Calculated properties

Crystal & Space group & Theory & Heat capacity at constant volume (50 K) [J/(mol K)] & Heat capacity at constant volume (100 K) [J/(mol K)] & Heat capacity at constant volume (200 K) [J/(mol K)] & Heat capacity at constant volume (298 K) [J/(mol K)] & Heat capacity at constant volume (600 K) [J/(mol K)] & Heat capacity at constant volume (1000 K) [J/(mol K)] \\
\hline
monoclinic Ba2SiTe2Se2 & P21/m & r2SCAN+rVV10 & 88.2 & 130.2 & 156.8 & 165.2 & 172.2 & 173.6 \\
orthorhombic ordered Sc3.5In1.5N & Cmmm & DFT-r2SCAN & 28.8 & 75.0 & 117.6 & 133.2 & 145.2 & 148.2 \\
monoclinic holmium oxysulfate (Ho2O2(SO4)) & C2/c & DFT-r2SCAN & 28.8 & 71.1 & 125.1 & 156.6 & 198.0 & 213.3 \\
Sr5As3O12Cl apatite & - & DFT-r2SCAN & 107 & 227 & 349 & 410 & 485 & 508 \\
triclinic NiSeO2 & P1 & r2SCAN+U & 19.6 & 42.8 & 68.4 & 80.8 & 94.0 & 97.6 \\
Ag6(PF6)F6 & R-3 & DFT-r2SCAN & 169 & 262 & 359 & 405 & 452 & 466 \\
rhombohedral FeSiP3O11 & R-3c & r2SCAN+U & 30 & 90 & 182 & 243 & 334 & 373 \\
rhombohedral Ti3NiS6 & R-3 & DFT-r2SCAN & 36 & 112 & 195 & 222 & 242 & 247 \\